VCo4Ni2 [P1] | r²SCAN | V 3d projected DOS at the Fermi level (states/eV per V atom) 0.85 | Co 3d projected DOS at the Fermi level (states/eV per Co atom) 0.81 | Ni 3d projected DOS at the Fermi level (states/eV per Ni atom) 0.60
plutonium monotelluride [Pm-3m] | r2SCAN+rVV10 | real permittivity ε′ at 633 nm 8.2 | absorptive part ε2 of the complex permittivity for 633 nm light 5.4
Rh5SnSi [P4/mmm] | r²SCAN | energy width ΔE of the hyperbolic window 0.00 eV | mean imaginary part of the interband dielectric function from 800 to 2500 nm 54
CaAgSn [P-6m2] | r²SCAN | electronic density of states at the Fermi level N(EF) 0.21 per eV per atom